Calculated properties

compound	space group	theory	unit cell volume [Å³]	number of atoms in the cell
phosphorus (P)	P4₂/mnm, no. 136	r²SCAN+rVV10	74.93	4